First-principles data

CuRhVS₄ (Imma)
functional: DFT (r2SCAN)
EFG V_zz (V): -3.38 ×10²¹ V/m²
electric field gradient asymmetry η at the vanadium nucleus: 0.52
abs(C_Q) for V: 4.25 MHz
highest zero-field quadrupole resonance frequency of the V nuclei: 0.884 MHz

LuAgSSe (R3̄m)
functional: MACE-MPA-0 (machine-learned potential)
formation enthalpy: -1.21 eV atom⁻¹